Calculated properties

| Compound | Space group | Case | Method | Result |
|---|---|---|---|---|
| Ba1 O2 Sr1 Te2 Zn2 | P3m1 | - | r2SCAN | principal component of the electric field gradient at the barium site 12.4 ×10²¹ V/m²; barium electric field gradient (EFG) asymmetry parameter 0.00; magnitude of the Ba quadrupole coupling constant 70.9 MHz; highest zero-field quadrupole resonance frequency of the Ba nuclei 35.5 MHz; principal component of the electric field gradient at the strontium site 9.16 ×10²¹ V/m²; strontium electric field gradient (EFG) asymmetry parameter 0.00 |
| Mn3 Mo1 Pd12 | P4/mmm | - | PBEsol | formation enthalpy -0.17 eV/atom |
| Ac4 Li1 O8 Rh1 | Cmmm | - | r2SCAN shifted to the HSE06 gap | long-wavelength index of refraction 2.12; ion-clamped dielectric constant 4.51; optical constant n at 589 nm 2.22; long-wavelength Δn 0.176; Δn at 589 nm 0.230; threshold energy for direct absorption of 1 per micrometer 1.86 eV |
| Li2 O4 Ru1 | P4122 | - | r2SCAN | occupation n_4d per Ru atom 5.4; occupied Ru 4d band centre relative to EF -5.06 eV; occupation n_2p per O atom 4.9; occupied O 2p band centre relative to EF -3.30 eV |
| Pd3HgPbSe2 | R-3m | - | r2SCAN | magnetization M 0.00 μB/atom |
| Ba1 I1 La1 O6 | P312 | - | WC | average volume per atom 18.1 Å³ per atom |
| Au6 Ca1 Si2 | P4/mmm | - | r2SCAN | principal component of the electric field gradient at the calcium site -0.97 ×10²¹ V/m²; calcium electric field gradient (EFG) asymmetry parameter 0.00; magnitude of the Ca quadrupole coupling constant 0.956 MHz; highest zero-field quadrupole resonance frequency of the Ca nuclei 0.205 MHz; silicon electric field gradient (EFG) asymmetry parameter 0.00 |
| palladium iodate | Pbca | - | HSE06 | theoretical single-layer band gap 2.86 eV |
| C2 Ti2 V1 | R-3m | (01-18) facet | r2SCAN | surface energy σ 1.98 J/m² |
| γ-manganese tetraphosphide | - | temperature: 600 K | r2SCAN | frequency ω at which the normalized cumulative κL of 100 nm grains reaches 50% 149 cm^-1; frequency ω at which the normalized cumulative κL of 100 nm grains reaches 90% 265 cm^-1 |
| Mn1 O5 P1 V1 | P-1 | - | r2SCAN+U | formation enthalpy -2.44 eV/atom |
| Ac2 Pt1 Zn3 | Pmm2 | - | r2SCAN | occupation n_6d per Ac atom 2.6; occupied Ac 6d band centre relative to EF -2.48 eV; occupation n_5f per Ac atom 0.5; occupied Ac 5f band centre relative to EF -2.31 eV; occupation n_5d per Pt atom 9.0; occupied Pt 5d band centre relative to EF -3.31 eV |